formula  symmetry  system  method  result
Cu(111) on Na2O(111) (antifluorite structure)  -  -  r2SCAN+rVV10  interfacial distance 2.82 angstrom
Ba3(BO3)As  P63/mmc  Be on B's site  HSE  charge-state transition level (0/-) referenced to the VBM 0.05 eV; charge-state transition level (0/-) under the CBM 2.25 eV
orthorhombic Zr8Ni3Au  C222  -  r²SCAN  ε_1 at 633 nm -9.4; imaginary relative permittivity (2nk) at 633 nm 21
Ca4Zn4S5Se3  P3m1  -  r2SCANh  theoretical band gap 2.43 eV
Rb2SiSb2  Ibam  +1% biaxial strain in the (010) plane, other dimensions held  HSE  theoretical band gap 1.19 eV
rhombohedral ordered CdTe0.2S0.8  R3m  negative charge carriers (e⁻)  HSE06 with spin–orbit coupling  thermoelectric power (TEP) at 600 K with doping of 1e+18 per cubic centimetre -260 uV/K; thermoelectric power (TEP) at 600 K with doping of 1e+19 per cubic centimetre -163 uV/K; thermoelectric power (TEP) at 600 K with doping of 1e+20 per cubic centimetre -51 uV/K
cubic ScRuGa2  Fm-3m  -  r²SCAN  electronic DOS at the Fermi energy 0.41 per eV per atom
Ti2V3B6  Cmmm  -  r²SCAN  Ti-3d N(E_F) per eV per Ti atom 0.37; V-3d N(E_F) per eV per V atom 0.56; B-2p N(E_F) per eV per B atom 0.034
orthorhombic Ni5ZnSi2  Cmmm  -  r²SCAN  shear modulus G 84 GPa; modulus of elasticity in tension 222 GPa
hexagonal LaAg2  P6/mmm  -  r²SCAN  nearest-neighbour spacing d(Ag–Ag) 2.77 angstrom; La–Ag nearest-neighbor distance 3.34 angstrom
(30-2) monoclinic SnI2Br2 surface  C2/c  -  r2SCAN+rVV10  surface energy 0.12 J/m2
La2Ni2Pd  P4/mbm  -  r²SCAN  lanthanum electric field gradient (V_zz) -8.03 ×10²¹ V/m²; La quadrupolar asymmetry parameter η_Q 0.87; size of the La NMR quadrupolar coupling C_Q 40.0 MHz; highest La NQR frequency 7.87 MHz; nickel electric field gradient (V_zz) 6.37 ×10²¹ V/m²; Ni quadrupolar asymmetry parameter η_Q 0.10
wurtzite beryllium oxide  -  Ga at the Be position  DD-RSH-CAM  charge-state transition level (+/-) referenced to the VBM 8.65 eV; charge-state transition level (+/-) under the CBM 3.06 eV; charge-state transition level (-/3-) referenced to the VBM 10.22 eV; charge-state transition level (-/3-) under the CBM 1.49 eV
tetragonal Sr2CaAgN  P4/mmm  -  r2SCAN+rVV10  spectral position of the reflectivity minimum 700 nm; reflectance R(λ_dip) 16 %
tetragonal PtNi2Si  I4/mcm  -  GGA-PBEsol  bulk elastic modulus 238 GPa
ThPd2Ge2  I4/mmm  -  r²SCAN  nearest-neighbour spacing d(Ge–Ge) 2.46 angstrom; Pd–Ge nearest-neighbor distance 2.52 angstrom; Th–Ge nearest-neighbor distance 3.29 angstrom